Computed values

Q: What does HSE06 with spin–orbit coupling give for hole-type charge carriers in C$_{14}$H$_{18}$CdO$_{12}$S$_2$ (space group P-1) (remark: The holes are so heavy that they may hop rather than move in bands, which the calculation assumes)?
A: The Seebeck coefficient α for a doping density of 1e+18/cm³ at 600 K is 736 μV K⁻¹, the Seebeck coefficient α for a doping density of 1e+19/cm³ at 600 K is 538 μV K⁻¹, the Seebeck coefficient α for a doping density of 1e+20/cm³ at 600 K is 340 μV K⁻¹ and the Seebeck coefficient α for a doping density of 1e+21/cm³ at 600 K is 141 μV K⁻¹.